Computed values

1. Cr3 N4 Ta4 W1 [Amm2, no. 38]: optB86b-vdW N(E) within ~0.4 eV of E$_F$ 0.343 states/eV per atom
2. In1 Mn1 Ti2 [Cmmm, no. 65]: DFT (PBEsol) (remark: doubtful: it relaxed to a cell whose proportions differ from the given one's by over 8%) N(E) within ~0.4 eV of E$_F$ 0.604 states/eV per atom
3. Ga4 Hf1 Sc3 Ta4 [I4mm, no. 107], -3% uniaxial strain along [100]: r2SCAN meta-GGA N(E) within ~0.4 eV of E$_F$ 0.658 states/eV per atom, tension-positive uniaxial stress -8.377 GPa
4. Ni1 P1 Ta1 [Pnma, no. 62], neutral B interstitial ($\mathrm{B_{i}}$), 24-atom cell: r2SCAN meta-GGA N(E) within ~0.4 eV of E$_F$ 0.347 states/eV per atom